Calculated properties

DFT-r2SCAN gives the (11-21) facet of Cr2N [P-31m, no. 162] (terminated by 3 Cr over 2 N) a work function of 4.48 eV. As measured, Cr2N (P-31m) has a work function of 3.45 eV (film, ion-plasma coating, glow-discharge cleaned, contact potential difference). DFT-r2SCAN gives the (11-2) facet of Mo8W2Nb [C2/m, no. 12] a work function of 3.81 eV. DFT-r2SCAN predicts that the (111) facet of L12 Rh3V has a work function of 5.05 eV. DFT-r2SCAN gives the (001) facet of RuNiTc2 [Cmcm, no. 63] (ISPIN = 1) a work function of 5.13 eV.